First-principles data

crystal & method & ZT_max (p-type, T = 300 K, calculated κph) \\
\hline
chalcopyrite silver indium telluride & derived from AMSET without the carriers' screening of phonons (r2SCAN's bands fitted to HSE06's, with spin-orbit coupling), and from the phonons' Boltzmann equation (r2SCAN+rVV10) & 0.162 \\